{"compound": "LiCu5Al6Te12", "space_group": "P2221, orthorhombic", "method": "r2SCAN meta-GGA", "total spin moment per formula unit [μB]": 0.00}
{"compound": "SrCu2GeS4", "space_group": "I-42m, tetragonal", "method": "r2SCAN meta-GGA", "total spin moment per formula unit [μB]": 0.00}